r²SCAN+rVV10 predicts that ZrSe3 [P21/m] has a hole effective mass along b of 0.25 m_0, a hole mass 3° off the bc-plane normal of 2.6 m_0 and a m<sub>h</sub> at 3° to [001] of 2.8 m_0. r2SCAN predicts that FrF<sub>4</sub> [No. 14] has an electric field gradient (EFG) V<sub>zz</sub> at francium nuclei of 15.4 ×10²¹ V/m² and a Fr-site field-gradient asymmetry parameter of 0.32. r2SCAN gives SrMgGaSn<sub>2</sub> [No. 119] a calculated band gap of 0.00 eV. r²SCAN with HSE06 band edges gives a missing oxygen atom in K<sub>2</sub>AgSb<sub>3</sub>O<sub>9</sub> [No. 201] (site 12f at 0.61 0.25 0.25, in the growth that favours it most) (remark: further charges may be stable) an E<sub>form</sub> at the VBM (q = +2) of -0.40 eV, an E<sub>form</sub> at the VBM (q = +1) of 1.09 eV and an E<sub>form</sub> at the VBM (q = 0) of 2.81 eV.